Crystal	Symmetry	System	Method	Remark	Result
CuAlSe2	Pmn21	-	LDA	doubtful: it includes the strain energy of another functional's geometry	E − E(I4̄2d ordering) 78.26 meV atom⁻¹
D019 Fe₃Sn	P6₃/mmc	-	r2SCAN	-	Fe-site V_zz -2.43 ×10²¹ V/m²; Fe quadrupolar asymmetry parameter η_Q 0.87; Sn-site V_zz 0.03 ×10²¹ V/m²
As2 Ni1 Zr2	P6₃/mmc	electrons in the conduction band	r2SCAN with spin–orbit coupling	The undoped crystal's own electrons and holes change the coefficient by 10 μV/K or more up to 10²¹ per cm³ at 300 K, up to 10²¹ at 600 K and up to 10²¹ at 900 K, and the second set's often at heavier doping and lower temperature too. Those values hang on the overlap, and on giving electrons and holes the same relaxation time. r2SCAN can close a real gap. HSE06 gives these bands no gap	S at carrier concentration 1e+18 cm⁻³ and T = 900 K -37 μV K⁻¹; S at carrier concentration 1e+19 cm⁻³ and T = 900 K -38 μV K⁻¹; S at carrier concentration 1e+20 cm⁻³ and T = 900 K -39 μV K⁻¹; S at carrier concentration 1e+21 cm⁻³ and T = 900 K -49 μV K⁻¹
Ag2 Cu1 Zn6	Cmmm	-	r2SCAN	-	L* value 86; CIELAB a* 4; CIELAB b* 1; C* (CIELAB color) 4